DFT results

YMnRh2 in Fm-3m, No. 225 | r²SCAN | ΔH_f: -0.6 eV atom⁻¹